DFT results

r2SCAN run on monoclinic platinum gallium silicide Pt2GaSi (P21/m, no. 11) finished: energy above hull (E_hull) = 0.0 meV per atom, crystal binding energy relative to isolated atoms = 5.47 eV/atom, D(EF) = 0.23 per eV per atom, bare Sommerfeld coefficient = 2.20 mJ/(mol K²), crystallographic density Dx = 13.1 g/cc, DFT+SOC formation energy = -0.729 eV/atom
r2SCAN run on Sc5PtAg4 (P4/mmm) finished: energy above hull (E_hull) = 27 meV per atom, crystal binding energy relative to isolated atoms = 4.21 eV/atom, D(EF) = 0.65 per eV per atom, bare Sommerfeld coefficient = 15.3 mJ/(mol K²), crystallographic density Dx = 7.27 g/cc, DFT+SOC formation energy = -0.480 eV/atom